Computed values

[r2SCAN] tetragonal ordered NbW₀.₈Mo₀.₂ (space group P4/mmm) (remark: metallic, and in good metals electrons carry most of the heat): bulk over shear modulus = 3.08, longitudinal sound speed = 5.18 km/s, transverse sound speed = 2.46 km/s, mean sound speed = 2.77 km/s, Debye temperature = 322 K, minimum lattice thermal conductivity = 0.86 W/(m K)
[r2SCAN] herbertsmithite (Cu₃ZnO₆H₆Cl₂): bulk over shear modulus = 2.94, longitudinal sound speed = 5.34 km/s, transverse sound speed = 2.58 km/s, mean sound speed = 2.90 km/s, Debye temperature = 394 K, minimum lattice thermal conductivity = 1.2 W/(m K)
[r2SCAN] orthorhombic NdLiGeO₄ (space group Pbcn): bulk over shear modulus = 1.98, longitudinal sound speed = 6.29 km/s, transverse sound speed = 3.45 km/s, mean sound speed = 3.85 km/s, Debye temperature = 504 K, minimum lattice thermal conductivity = 1.4 W/(m K)
[r2SCAN+U] FeLaO₃ perovskite (space group Pnma): bulk over shear modulus = 2.08, longitudinal sound speed = 6.61 km/s, transverse sound speed = 3.58 km/s, mean sound speed = 3.99 km/s, Debye temperature = 516 K, minimum lattice thermal conductivity = 1.4 W/(m K)
[r2SCAN] orthorhombic samarium titanium oxide Sm₂TiO₅ (space group Pnma): bulk over shear modulus = 2.18, longitudinal sound speed = 6.06 km/s, transverse sound speed = 3.23 km/s, mean sound speed = 3.61 km/s, Debye temperature = 444 K, minimum lattice thermal conductivity = 1.2 W/(m K)
[r2SCAN+rVV10] C2H5LiS (space group P21/c): bulk over shear modulus = 2.15, longitudinal sound speed = 3.91 km/s, transverse sound speed = 2.09 km/s, mean sound speed = 2.34 km/s, Debye temperature = 317 K, minimum lattice thermal conductivity = 0.93 W/(m K)
[r2SCAN] trigonal lithium hafnium nitride Li₂HfN₂ (space group P3̄m1): bulk over shear modulus = 1.13, longitudinal sound speed = 6.55 km/s, transverse sound speed = 4.17 km/s, mean sound speed = 4.59 km/s, Debye temperature = 636 K, minimum lattice thermal conductivity = 1.8 W/(m K)
[r2SCAN] tetragonal yttrium chromium platinum germanide Y₂CrPt₄Ge₃ (space group P4̄m2) (remark: metallic, and in good metals electrons carry most of the heat): bulk over shear modulus = 6.42, longitudinal sound speed = 3.91 km/s, transverse sound speed = 1.41 km/s, mean sound speed = 1.60 km/s, Debye temperature = 180 K, minimum lattice thermal conductivity = 0.54 W/(m K)
[r2SCAN] tetragonal intermetallic V₄MnRu₃ (space group P4/mmm) (remark: metallic, and in good metals electrons carry most of the heat): bulk over shear modulus = 1.83, longitudinal sound speed = 6.05 km/s, transverse sound speed = 3.40 km/s, mean sound speed = 3.78 km/s, Debye temperature = 475 K, minimum lattice thermal conductivity = 1.3 W/(m K)
[r2SCAN] BaIrSn2 (space group Cmcm) (remark: metallic, and in good metals electrons carry most of the heat): bulk over shear modulus = 2.20, longitudinal sound speed = 3.45 km/s, transverse sound speed = 1.84 km/s, mean sound speed = 2.05 km/s, Debye temperature = 204 K, minimum lattice thermal conductivity = 0.44 W/(m K)
[r2SCAN] trigonal manganese selenide Mn₅Se₈ (space group P3̄m1) (remark: metallic, and in good metals electrons carry most of the heat): bulk over shear modulus = 1.60, longitudinal sound speed = 3.62 km/s, transverse sound speed = 2.11 km/s, mean sound speed = 2.34 km/s, Debye temperature = 250 K, minimum lattice thermal conductivity = 0.56 W/(m K)
[r2SCAN] cubic intermetallic Sc₄IrAl (space group F4̄3m) (remark: metallic, and in good metals electrons carry most of the heat): bulk over shear modulus = 2.49, longitudinal sound speed = 5.00 km/s, transverse sound speed = 2.56 km/s, mean sound speed = 2.86 km/s, Debye temperature = 309 K, minimum lattice thermal conductivity = 0.74 W/(m K)
[r2SCAN] rhombohedral intermetallic CoNi₂Cu (space group R3̄m) (remark: metallic, and in good metals electrons carry most of the heat): bulk over shear modulus = 2.29, longitudinal sound speed = 5.92 km/s, transverse sound speed = 3.11 km/s, mean sound speed = 3.48 km/s, Debye temperature = 469 K, minimum lattice thermal conductivity = 1.4 W/(m K)
[r2SCAN] triclinic Ag₃P₂O₈ (space group P1̄): bulk over shear modulus = 2.63, longitudinal sound speed = 4.41 km/s, transverse sound speed = 2.22 km/s, mean sound speed = 2.49 km/s, Debye temperature = 314 K, minimum lattice thermal conductivity = 0.88 W/(m K)
[r2SCAN] Y10RhAl3 (space group P63/mmc) (remark: metallic, and in good metals electrons carry most of the heat): bulk over shear modulus = 2.30, longitudinal sound speed = 4.32 km/s, transverse sound speed = 2.27 km/s, mean sound speed = 2.54 km/s, Debye temperature = 250 K, minimum lattice thermal conductivity = 0.54 W/(m K)
[r2SCAN] hexagonal intermetallic SrPd₂Cu₃ (space group P6/mmm) (remark: metallic, and in good metals electrons carry most of the heat): bulk over shear modulus = 2.32, longitudinal sound speed = 4.53 km/s, transverse sound speed = 2.37 km/s, mean sound speed = 2.65 km/s, Debye temperature = 308 K, minimum lattice thermal conductivity = 0.79 W/(m K)
[r2SCAN+rVV10] Ag2AuSnSe4 (space group I-42m) (remark: metallic, and in good metals electrons carry most of the heat): bulk over shear modulus = 5.70, longitudinal sound speed = 3.19 km/s, transverse sound speed = 1.20 km/s, mean sound speed = 1.36 km/s, Debye temperature = 136 K, minimum lattice thermal conductivity = 0.35 W/(m K)
[r2SCAN+U] MnSc6O12 (space group R-3): bulk over shear modulus = 2.06, longitudinal sound speed = 8.68 km/s, transverse sound speed = 4.71 km/s, mean sound speed = 5.26 km/s, Debye temperature = 705 K, minimum lattice thermal conductivity = 2.0 W/(m K)
[r2SCAN] monoclinic intermetallic La₃In₃Al (space group C2/m) (remark: metallic, and in good metals electrons carry most of the heat): bulk over shear modulus = 1.94, longitudinal sound speed = 3.81 km/s, transverse sound speed = 2.11 km/s, mean sound speed = 2.35 km/s, Debye temperature = 225 K, minimum lattice thermal conductivity = 0.46 W/(m K)
[r2SCAN] monoclinic MoAgO₃F (space group P2₁/m): bulk over shear modulus = 4.56, longitudinal sound speed = 4.20 km/s, transverse sound speed = 1.73 km/s, mean sound speed = 1.96 km/s, Debye temperature = 241 K, minimum lattice thermal conductivity = 0.73 W/(m K)
[r2SCAN] monoclinic intermetallic Ca₂Au₂In₃Al (space group Cm) (remark: metallic, and in good metals electrons carry most of the heat): bulk over shear modulus = 1.75, longitudinal sound speed = 3.91 km/s, transverse sound speed = 2.22 km/s, mean sound speed = 2.47 km/s, Debye temperature = 260 K, minimum lattice thermal conductivity = 0.58 W/(m K)
[r2SCAN+rVV10] Tl2BeBr4 (space group P21/m): bulk over shear modulus = 2.54, longitudinal sound speed = 2.19 km/s, transverse sound speed = 1.11 km/s, mean sound speed = 1.24 km/s, Debye temperature = 120 K, minimum lattice thermal conductivity = 0.26 W/(m K)
[r2SCAN] hexagonal intermetallic ZrTiSn (space group P6̄2m) (remark: metallic, and in good metals electrons carry most of the heat): bulk over shear modulus = 2.15, longitudinal sound speed = 5.29 km/s, transverse sound speed = 2.83 km/s, mean sound speed = 3.16 km/s, Debye temperature = 342 K, minimum lattice thermal conductivity = 0.80 W/(m K)
[r2SCAN] Ru2MoGa (space group P4/mmm) (remark: metallic, and in good metals electrons carry most of the heat): bulk over shear modulus = 2.28, longitudinal sound speed = 6.21 km/s, transverse sound speed = 3.27 km/s, mean sound speed = 3.65 km/s, Debye temperature = 451 K, minimum lattice thermal conductivity = 1.2 W/(m K)
[r2SCAN] La3Co2(CN)2N (space group I4/mmm) (remark: metallic, and in good metals electrons carry most of the heat): bulk over shear modulus = 1.97, longitudinal sound speed = 6.19 km/s, transverse sound speed = 3.40 km/s, mean sound speed = 3.79 km/s, Debye temperature = 475 K, minimum lattice thermal conductivity = 1.3 W/(m K)
[r2SCAN+U] rhombohedral CoFe₃Sb₂P₆O₂₄ (space group R3): bulk over shear modulus = 1.88, longitudinal sound speed = 5.11 km/s, transverse sound speed = 2.85 km/s, mean sound speed = 3.17 km/s, Debye temperature = 400 K, minimum lattice thermal conductivity = 1.1 W/(m K)
[r2SCAN+U] LiFe(SO4)(OH) (space group P21/c): bulk over shear modulus = 1.78, longitudinal sound speed = 5.57 km/s, transverse sound speed = 3.15 km/s, mean sound speed = 3.51 km/s, Debye temperature = 481 K, minimum lattice thermal conductivity = 1.4 W/(m K)
[r2SCAN] rhombohedral silver indium tin sulfide Ag₃In₃SnS₈ (space group R3̄m): bulk over shear modulus = 3.00, longitudinal sound speed = 4.16 km/s, transverse sound speed = 2.00 km/s, mean sound speed = 2.25 km/s, Debye temperature = 242 K, minimum lattice thermal conductivity = 0.59 W/(m K)
[r2SCAN] rhombohedral yttrium rhodium oxide Y₃RhO₆ (space group R3̄): bulk over shear modulus = 2.92, longitudinal sound speed = 6.28 km/s, transverse sound speed = 3.05 km/s, mean sound speed = 3.42 km/s, Debye temperature = 427 K, minimum lattice thermal conductivity = 1.2 W/(m K)
[r2SCAN] Mg4Ir2InSn (space group P-6m2) (remark: metallic, and in good metals electrons carry most of the heat): bulk over shear modulus = 2.76, longitudinal sound speed = 4.36 km/s, transverse sound speed = 2.16 km/s, mean sound speed = 2.42 km/s, Debye temperature = 269 K, minimum lattice thermal conductivity = 0.67 W/(m K)
[r2SCAN+rVV10] CsSnS3 (space group P-1): bulk over shear modulus = 2.12, longitudinal sound speed = 2.84 km/s, transverse sound speed = 1.53 km/s, mean sound speed = 1.71 km/s, Debye temperature = 163 K, minimum lattice thermal conductivity = 0.34 W/(m K)
[r2SCAN] pyrochlore Ti₂Dy₂O₇: bulk over shear modulus = 1.85, longitudinal sound speed = 7.21 km/s, transverse sound speed = 4.04 km/s, mean sound speed = 4.50 km/s, Debye temperature = 591 K, minimum lattice thermal conductivity = 1.7 W/(m K)